{"compound": "ScHf2Zn", "space_group": "I4/mmm, no. 139", "method": "r2SCAN", "Fermi-level DOS projected onto Sc 3d orbitals (per eV per Sc atom)": 0.98, "Fermi-level DOS projected onto Hf 5d orbitals (per eV per Hf atom)": 0.86, "Fermi-level DOS projected onto Zn 3d orbitals (per eV per Zn atom)": 0.014}